Calculated properties

BaCu(SeO4)2 (space group P-1) / r²SCAN / bulk over shear modulus 1.88 / longitudinal sound speed 4.21 km/s / transverse sound speed 2.35 km/s / mean sound speed 2.61 km/s / Debye temperature 324 K / minimum lattice thermal conductivity 0.86 W/(m K)
CsCrCl3 (space group C2/c) / r2SCAN+U+rVV10 / bulk over shear modulus 2.07 / longitudinal sound speed 3.00 km/s / transverse sound speed 1.63 km/s / mean sound speed 1.82 km/s / Debye temperature 179 K / minimum lattice thermal conductivity 0.38 W/(m K)